{"formula": "Li₂Nb₂Se₃O", "sg": "No. 156", "xc": "MACE-MPA-0 (machine-learned potential)", "lowest q = 0 optical phonon frequency ν_opt (minus sign if imaginary) [cm⁻¹]": -55.81}
{"formula": "Rb₃AuBr₂", "sg": "No. 139", "xc": "PET-OMat-S (machine-learned potential)", "lowest q = 0 optical phonon frequency ν_opt (minus sign if imaginary) [cm⁻¹]": 19.83}
{"formula": "D022 NbNi₃", "case": "uniaxially strained by -1% along [001]", "xc": "r2SCAN meta-GGA", "lowest q = 0 optical phonon frequency ν_opt (minus sign if imaginary) [cm⁻¹]": 185.4}
{"formula": "Ta₂Mo₃VC₃", "sg": "No. 156", "xc": "PET-OMAD-S (machine-learned potential)", "lowest q = 0 optical phonon frequency ν_opt (minus sign if imaginary) [cm⁻¹]": 49.21}
{"formula": "MoCo", "sg": "No. 123", "case": "biaxially strained by -1% in the (001) plane", "xc": "HSE06 hybrid DFT", "lowest q = 0 optical phonon frequency ν_opt (minus sign if imaginary) [cm⁻¹]": 177.0}
{"formula": "V₆IrGa", "sg": "No. 200", "xc": "PET-OMat-S (machine-learned potential)", "lowest q = 0 optical phonon frequency ν_opt (minus sign if imaginary) [cm⁻¹]": 125.6}
{"formula": "Ti₂Ni", "sg": "No. 139", "case": "biaxially strained by +2.4% in the (001) plane", "xc": "DFT (PBEsol)", "lowest q = 0 optical phonon frequency ν_opt (minus sign if imaginary) [cm⁻¹]": 170.0}
{"formula": "Ti₃Rh", "sg": "No. 225", "xc": "DFT (PBEsol)", "remark": "not the ground state", "lowest q = 0 optical phonon frequency ν_opt (minus sign if imaginary) [cm⁻¹]": 189.7}
{"formula": "CuAl", "sg": "No. 123", "xc": "DFT-LDA", "lowest q = 0 optical phonon frequency ν_opt (minus sign if imaginary) [cm⁻¹]": 237.8}
{"formula": "ordered Sn₀.₅Ge₀.₂₅Si₀.₂₅", "sg": "No. 5", "case": "uniaxially strained by +2.4% along [100]", "xc": "DFT (PBEsol)", "lowest q = 0 optical phonon frequency ν_opt (minus sign if imaginary) [cm⁻¹]": 50.83}
{"formula": "YCu2Ga3", "sg": "P6/mmm", "xc": "PET-MAD-S 1.6 (machine-learned potential)", "lowest q = 0 optical phonon frequency ν_opt (minus sign if imaginary) [cm⁻¹]": 64.00}
{"formula": "Sr3S2Se", "sg": "P-3m1", "xc": "DFT (PBEsol)", "lowest q = 0 optical phonon frequency ν_opt (minus sign if imaginary) [cm⁻¹]": 84.56, "direction-averaged optical dielectric constant": 5.048, "zero-frequency electronic refractive index (directional average)": 2.247, "extraordinary minus ordinary refractive index": -0.004}
{"formula": "SnGe₆C", "sg": "No. 156", "case": "+2.25% [0001] uniaxial strain, lateral dimensions fixed", "xc": "MACE-MPA-0 (machine-learned potential)", "lowest q = 0 optical phonon frequency ν_opt (minus sign if imaginary) [cm⁻¹]": 37.96}
{"formula": "KNa₂P", "sg": "No. 225", "xc": "DFT-LDA", "lowest q = 0 optical phonon frequency ν_opt (minus sign if imaginary) [cm⁻¹]": 134.6}
{"formula": "AlRhCu₂Ni₂", "sg": "No. 44", "xc": "PET-OMat-S (machine-learned potential)", "lowest q = 0 optical phonon frequency ν_opt (minus sign if imaginary) [cm⁻¹]": 11.63}
{"formula": "GaAl4N2As3", "sg": "I-4m2", "xc": "r2SCAN meta-GGA", "lowest q = 0 optical phonon frequency ν_opt (minus sign if imaginary) [cm⁻¹]": 72.26}